Computed values

Li2In2SiSe6 in Cc, Li vacancy, site 4a at 0 0.1 0, in the growth that favours it most; r2SCAN+rVV10 with HSE06 band edges (remark: further charges may be stable); ΔEf(q = 0) with the Fermi energy at the VBM 0.94 eV; ΔEf(q = -1) with the Fermi energy at the VBM 1.55 eV